Calculated properties

compound, symmetry, case, method, remark, result
Na2Ba4Tc2O11, Amm2, -, r2SCAN shifted to the HSE06 gap, -, static refractive index n(0) 2.26; ε_∞ 5.12; refractive index n (λ = 589 nm) 1.21; birefringence Δn at long wavelengths 0.173; Δn(589 nm) 0.764; energy at which direct absorption first reaches 1 per micrometre 1.55 eV
GeSbSe4, C2/c, -, r2SCAN+rVV10, -, enthalpy of formation -0.3 eV per atom
SrAgGa, P6_3/mmc, -, r2SCAN, -, orbital-resolved DOS at E_F for Sr 4d (eV⁻¹ per Sr atom) 0.54; orbital-resolved DOS at E_F for Ag 4d (eV⁻¹ per Ag atom) 0.079; orbital-resolved DOS at E_F for Ga 4s (eV⁻¹ per Ga atom) 0.028; orbital-resolved DOS at E_F for Ga 4p (eV⁻¹ per Ga atom) 1.20
CuPtPS2, Cmc2_1, -, r2SCAN+rVV10, -, volume per atom 16 Å³ per atom
Cd2SnS3, C2/c, -, MACE-MPA-0 (machine-learned potential), -, enthalpy of formation -0.5 eV per atom
Na2Ga2S3Se, P3m1, at 3 GPa, HSE06+D3(BJ), without LO-TO splitting, ω_max(Γ) 377 1/cm
Ca6GeO8, Fm-3m, -, PET-OMat-S+D3(BJ) (machine-learned potential), -, lowest optical-branch frequency at the BZ center (negative for an imaginary mode) 131.9 1/cm; lattice thermal conductivity (κ_xx + κ_yy + κ_zz)/3 at 300 K 9.045 W/m-K; mean κ_lat of the monoisotopic crystal at T = 300 K 9.137 W/m-K
C4H4O2, P2_1, biaxially strained by +2% in the (001) plane, HSE06+D3, -, calculated minimum direct energy gap 5.044 eV; strain energy 0.025 meV/atom; mean in-plane stress (negative in compression) 0.288 GPa
Fr3Ge2Cl7, I4/mmm, -, r2SCAN+rVV10 shifted to the HSE06 gap, -, static refractive index n(0) 2.12; ε_∞ 4.49; refractive index n (λ = 589 nm) 2.32; birefringence Δn at long wavelengths 0.173; Δn(589 nm) 0.313; energy at which direct absorption first reaches 1 per micrometre 1.88 eV
CuIn2AsS2, I-4m2, -, r2SCAN, -, NN Cu–S separation 2.34 Å; NN In–S separation 2.52 Å; NN In–As separation 2.60 Å
gallium sesquisulfide, Cm, -, r2SCAN and r2SCAN+rVV10, signs depend on the cell's orientation, linear electrooptic coefficient r62 (electronic only) -1.31 pm/V; linear electrooptic coefficient r42 (electronic only) -0.54 pm/V; linear electrooptic coefficient r31 (electronic only) 1.19 pm/V; linear electrooptic coefficient r53 (electronic only) 1.27 pm/V; linear electrooptic coefficient r13 (electronic only) -0.92 pm/V; linear electrooptic coefficient r33 (electronic only) 1.57 pm/V
ordered Mg0.2Cd0.8S, R3m, H interstitial, r2SCAN+rVV10 with HSE06 band edges, -, (+1/-1) defect level above the top of the valence band 1.82 eV; (+1/-1) defect level below the bottom of the conduction band 0.56 eV